Simulation summary

When Mg4InGa7Te16 (space group P1) is calculated with r2SCAN, the unit-cell volume (28 atoms) is 923.4 Å³. We ran HSE06 on rhombohedral Sc2InTe (space group R-3m, No. 166) and found that its volume of the unit cell (hexagonal axes, Z = 3) is 300.1 Å³ and its volume per atom is 25.01 Å³. When Cd4ZnHgSe6 (space group Cm) is calculated with HSE06, the cell volume V is 672.7 Å³, the number of atoms in the cell is 24 and the volume per atom is 28.03 Å³. When ScAuSi (space group P-62m) is calculated with PET-OMAD-S (machine-learned potential), the cell volume V is 152.7 Å³, the number of atoms in the cell is 9 and the volume per atom is 16.97 Å³.